DFT results

B1 scandium antimonide by DFT (r2SCAN) -> unit-cell volume (Z = 4) 203.5 Å³
Hg₅SeTe₄ (space group Imm2) by PET-OMat-S (machine-learned potential) -> unit-cell volume 713.4 Å³, number of formula units Z 2, volume per atom 35.67 Å³
BaMgMnBi2 (space group P4/nmm) by DFT (r2SCAN) -> unit-cell volume (Z = 2) 313.2 Å³
EuBiSb (space group Cmcm) by r2SCAN+rVV10 -> unit-cell volume 358.9 Å³, number of formula units Z 4, volume per atom 29.91 Å³
B1 vanadium monocarbide by DFT (r2SCAN) -> unit-cell volume (Z = 4) 71.38 Å³
WVO₄ (space group Cmmm) by RPBE -> unit-cell volume 133.4 Å³, number of formula units Z 2
Cd₃ZnS₂Te₂ (space group R3m) by PET-OMAD-S (machine-learned potential) -> unit-cell volume (hexagonal axes) 665.0 Å³, number of formula units Z 3
AgSn (space group P6₃/mmc) by DFT (r2SCAN) -> unit-cell volume (Z = 2) 92.62 Å³, volume per atom 23.16 Å³
zinc-blende CdS (space group F-43m) by SevenNet-0 (machine-learned potential) -> unit-cell volume 209.8 Å³, number of atoms in the cell 8
ZrTiSn (space group Pnma) by DFT (r2SCAN) -> unit-cell volume (Z = 4) 253.1 Å³
BiSbO4 (space group Cmmm) by PET-OMat-S (machine-learned potential) -> unit-cell volume 176.9 Å³, number of formula units Z 2
Sc₂Ta₂N (space group P4/nmm) by DFT (r2SCAN) -> unit-cell volume (Z = 8) 664.8 Å³
Mg₂Zn₃SSe₄ (space group R3m) by DFT (PBEsol) -> unit-cell volume (hexagonal axes) 694.2 Å³, number of formula units Z 3
Mg₂₃HgN₁₆ (space group P1) by r2SCANh -> unit-cell volume 492.8 Å³, number of formula units Z 1
2H-tin(IV) sulfide by r2SCAN+D3(BJ) -> unit-cell volume (Z = 1) 68.91 Å³
Ca2HfTiO6 (space group P21/c) by PBE0 -> unit-cell volume 237.8 Å³, number of formula units Z 2, volume per atom 11.89 Å³
In₂Ga₂PSb₃ (space group P3m1) by DFT (PBEsol) -> unit-cell volume 233.4 Å³, number of atoms in the cell 8
Sn₂GePb₅ (space group Cmm2) by rev-vdW-DF2 -> unit-cell volume 613.7 Å³, number of atoms in the cell 16
TiTaWAl (space group F4̄3m) by DFT (r2SCAN) -> unit-cell volume 261.6 Å³, number of formula units Z 4
CuAgZnGeS₄ (space group I4̄) by MS-B86bl -> unit-cell volume (Z = 2) 325.5 Å³
Mg₃₀AlVO₃₂ (space group P4/mmm) by r2SCAN+U -> unit-cell volume (64 atoms) 602.2 Å³
BeCd₃Te₂Se₂ (space group Cmm2) by hybrid DFT (HSE06) -> unit-cell volume (Z = 2) 455.6 Å³
C₂BrNO (space group P1̄) by SevenNet-0+D3(BJ) (machine-learned potential) (remark: doubtful: it relaxed to a cell whose proportions differ from the given one's by over 8%) -> unit-cell volume 176.5 Å³, number of formula units Z 2
PdAuSn₈ (space group C222) by PET-OMAD-S (machine-learned potential) -> unit-cell volume (Z = 2) 482.6 Å³